With r2SCAN, we obtain for Mn2GeO4 (space group Pnma) a unit-cell volume of 338.2 Å³ and a number of formula units Z of 4.
With PET-MAD-S 1.6 (machine-learned potential), we obtain for Cu2LaSb2Sr (space group P-3m1, no. 164) a unit-cell volume (Z = 1) of 151.8 Å³.
Calculations on BiC2NaO6 (space group R32, no. 155) with HSE06 yield a unit-cell volume (hexagonal axes, Z = 3) of 387.0 Å³.
Calculations on KNa2Sb (space group Fm-3m, no. 225) with PET-MAD-S 1.6 (machine-learned potential) yield a unit-cell volume of 454.6 Å³ and a number of atoms in the cell of 16.
Calculations on Co2CuHf (space group P4/mmm, no. 123) with BEEF-vdW yield a unit-cell volume (4 atoms) of 52.95 Å³ and a volume per atom of 13.24 Å³.
Calculations on CsMnO6Ru (space group P-31m, no. 162) with PET-OMat-S (machine-learned potential) yield a unit-cell volume (Z = 2) of 309.7 Å³.
Calculations on CTiW (space group P3m1, no. 156) with PBE yield a unit-cell volume (Z = 1) of 37.92 Å³ and a volume per atom of 12.64 Å³.
With optB88-vdW, we obtain for spinel Hf3N4 a unit-cell volume (Z = 8) of 742.8 Å³ and a volume per atom of 13.26 Å³.
Calculations on Ba16Mo8NiO48Sc7 (space group Fmmm, no. 69) with r²SCAN+U yield a unit-cell volume of 4387 Å³ and a number of formula units Z of 4.
Calculations on C2InSnZr4 (space group P-6m2, no. 187) with r2SCAN yield a unit-cell volume (8 atoms) of 145.9 Å³ and a volume per atom of 18.24 Å³.
With MACE-MPA-0 (machine-learned potential), we obtain for KO3PZn4 (space group P-6m2, no. 187) a unit-cell volume of 147.9 Å³ and a number of atoms in the cell of 9.
Calculations on C3MoTiW (space group P-6, no. 174) with HSE06 yield a unit-cell volume of 61.82 Å³ and a number of atoms in the cell of 6.
With r²SCAN+D3(BJ), we obtain for BiClS (space group P21/m, no. 11) a unit-cell volume (6 atoms) of 170.8 Å³.
Calculations on BaSnCl4 (space group P4/mmm) with GAM yield a unit-cell volume (6 atoms) of 189.9 Å³.
With r2SCAN, we obtain for Au6In2Ni (space group C2/m, no. 12) a unit-cell volume of 314.6 Å³, a number of atoms in the cell of 18 and a volume per atom of 17.48 Å³.
Calculations on C10H12N2O11S2U (space group P-1) with r²SCAN+rVV10 yield a unit-cell volume of 795.0 Å³ and a number of formula units Z of 2.
With LDA, we obtain for Co3Nb4 (space group P6/mmm, no. 191) a unit-cell volume of 96.65 Å³ and a number of atoms in the cell of 7.
With r2SCAN, we obtain for BeTa2V3 (space group P63/mmc, no. 194) a unit-cell volume of 169.2 Å³, a number of atoms in the cell of 12 and a volume per atom of 14.10 Å³.
Calculations on Bi2CrCuO6 (space group C2/m, no. 12) with PET-OMat-S (machine-learned potential) (remark: doubtful: it relaxed to a cell whose proportions differ from the given one's by over 8%) yield a unit-cell volume (Z = 2) of 257.5 Å³.
With r2SCAN, we obtain for GdLiPdSn (space group F-43m, no. 216) a unit-cell volume (Z = 4) of 308.2 Å³.
With BEEF-vdW, we obtain for Co2AuCuN (space group P4/mmm) (remark: not the ground state) a unit-cell volume (5 atoms) of 58.79 Å³.
Calculations on F3Np (space group P63/mmc, no. 194) with SevenNet-0 (machine-learned potential) yield a unit-cell volume of 108.8 Å³ and a number of formula units Z of 2.
Calculations on Ca2N5W2 (space group C2/m, no. 12) with r2SCAN yield a unit-cell volume (18 atoms) of 261.6 Å³ and a volume per atom of 14.53 Å³.
Calculations on Pt2MnGa (space group Fm-3m) with TPSS yield a unit-cell volume of 235.6 Å³ and a number of atoms in the cell of 16.
With HSE06+D3, we obtain for C18H10S4 (space group P-1, no. 2) a unit-cell volume of 403.0 Å³, a number of atoms in the cell of 32 and a volume per atom of 12.59 Å³.
Calculations on Fe8NbSn4Ta2Ti (space group P4/mmm, no. 123) with r2SCAN yield a unit-cell volume of 234.6 Å³, a number of formula units Z of 1 and a volume per atom of 14.66 Å³.
With PBEsol, we obtain for Cd5HgS3Se3 (space group P3m1, no. 156) a unit-cell volume of 317.8 Å³, a number of atoms in the cell of 12 and a volume per atom of 26.48 Å³.
With r²SCAN+rVV10, we obtain for C4H6CaN6O8P2 (space group P21/c, no. 14) a unit-cell volume (Z = 2) of 602.6 Å³.
With PET-OMat-S (machine-learned potential), we obtain for CoFe2Ni2Pd3 (space group Amm2, no. 38) a unit-cell volume (Z = 2) of 206.7 Å³.
With r²SCAN+U, we obtain for GeMoO4 (space group I41md) a unit-cell volume of 250.6 Å³ and a number of formula units Z of 4.
With HSE06, we obtain for Ag2MgGeO4 (space group I-4) a unit-cell volume of 222.1 Å³ and a number of formula units Z of 2.
With PET-OMAD-S (machine-learned potential), we obtain for BeCGeTe (space group I212121, no. 24) a unit-cell volume (16 atoms) of 265.4 Å³ and a volume per atom of 16.59 Å³.